Computed values

Crystal; Symmetry; Functional; Remark; Neel temperature without 4f moments [K]; Mean field temperature without 4f moments [K]; Curie Weiss temperature without 4f moments [K]; Magnon bandwidth [meV]; Fastest magnon speed [km/s]; Slowest magnon speed [km/s]
B2CCo2Pr; I4/mmm; r²SCAN; The state that began with all its spins parallel has moments of quite other sizes, and lies 47 meV per spin above this order in r2SCAN, which is far less than in the model. So its spins don't follow the model, and none of these values can be relied on; 774; 918; 198; 732; 160; 110